Simulation summary

crystal, space group, method, electrons outside the atoms per formula unit
Ba7SrAu3, "Cm, no. 8", r2SCAN+rVV10, 0.02
Y4Pt9Al24, "P-1, no. 2", r2SCAN, 0.56
Y14ScMg, "Amm2, no. 38", r2SCAN, 0.22
Y6In2N, "Fm-3m, no. 225", r2SCAN, 0.66
Sc5Si2Te, "I4/mcm, no. 140", r2SCAN, 0.16